First-principles data

Formula & Space group & Functional & Volume of the conventional unit cell (16 atoms) [Å³] & Volume per atom [Å³] \\
\hline
Li$_2$ZnSiS$_4$ & I$\bar{4}$, tetragonal & PET-OMAD-S (machine-learned potential) & 304.4 & 19.02 \\